## Nb₄CoSi (P4/mcc, #124), (211) surface plane
r2SCAN results
adsorption energy of the undissociated N₂ molecule with the r²SCAN meta-GGA: -3.19 eV

## Mn₃Al (I4/mmm, #139), (112) surface plane
r2SCAN results
adsorption energy of the undissociated N₂ molecule with the r²SCAN meta-GGA: -0.43 eV

## Lu₂CoRuGa₂ (Pmc2₁, #26), (011) surface plane
r2SCAN results
adsorption energy of the undissociated N₂ molecule with the r²SCAN meta-GGA: -1.47 eV